[DFT-HSE06] CdZn3O4 (Pmn21), (100) surface, ending in CdZnO2 over O, from the bulk band edges: surface electron affinity = 4.41 eV
[r2SCAN+rVV10] NbO2F5 (Imm2): nearest neighbours (O–O) = 1.21 Å, nearest neighbours (Nb–F) = 1.85 Å
[DFT-r2SCAN] Ni3Mo2O8(TeO3) (C2/m): largest atomic moment = 1.63 μB, magnetisation = 0.00 T, lead of parallel spins over the best other order = -2 meV per magnetic atom
[DFT-HSE06] GaCu2CaS4 (I-42m): sizes of the largest moments within atomic spheres (Cu) = 0.22 μB
[DFT-r2SCAN] Sn2Al3AgLa3 (P-62m): unscreened plasma energy of free electrons = 2.81 eV, least unscreened plasma energy over polarisations = 2.38 eV, lowest plasmon = 12.73 eV, sunlight absorbed by an opaque piece = 43 %, daylight through a 10 nm film = 20 %, width of hyperbolic range = 0.00 eV
[r2SCAN+rVV10] InCaAs (P4/nmm): mean Bader charge (Ca) = 1.43 e, mean Bader charge (In) = 0.09 e, mean Bader charge (As) = -1.52 e
[DFT-r2SCAN] PtB (Cmcm), using the NiB cell parameters: calculated band gap = 0.00 eV
[DFT (LDA)] CuIrTa (Cmcm): density of states within about 0.2 eV of the Fermi level = 0.378 states/eV per atom